Computed values

formula & method & remark & static dielectric constant \\
\hline
amorphous Hf69Zr20Al11 oxide & r²SCAN & a learned potential made the glass & 18.667 \\
(HfO₂)₀.₅₇₈(TiO₂)₀.₃₅₃(La₂O₃)₀.₀₇ glass & r²SCAN & a learned potential made the glass & 23.007 \\
(Al₂O₃)₀.₅₂₈(HfO₂)₀.₄(La₂O₃)₀.₀₇₂ glass & r²SCAN & a learned potential made the glass & 13.053 \\
Si₀.₇₄Zr₀.₂₁B₀.₀₅O₁.₄₆₁N₀.₃₄₃ glass & r²SCAN & a learned potential made the glass & 7.163 \\
(Al₂O₃)₀.₂₄₂(HfO₂)₀.₄₂₂(TiO₂)₀.₃₃₅ glass & r²SCAN & a learned potential made the glass & 17.264 \\
(Al₂O₃)₀.₃₇(TiO₂)₀.₆₃ glass & r²SCAN & a learned potential made the glass & 16.208 \\
SiO₂–TiO₂ glass (91 mol% SiO₂, 9 mol% TiO₂) & r²SCAN & a learned potential made the glass & 4.325 \\
(ZnO)₀.₇₈₈(Ga₂O₃)₀.₁₃₉(Al₂O₃)₀.₀₇₃ glass & r²SCAN & a learned potential made the glass & 10.821 \\